Calculated properties

Cu₄CaP₂ in P4₂/mnm was studied in r²SCAN, where its bulk modulus equals 115 GPa. Al₃Sc₅ in I4/mmm was studied in GGA-PBEsol, where its bulk modulus equals 73 GPa. SnGe7Pb4 in P3m1 was studied in PET-MAD-S 1.6 (machine-learned potential), where its bulk modulus equals 47 GPa. CsCl-type RuTi was studied in r²SCAN, where its bulk modulus equals 231 GPa.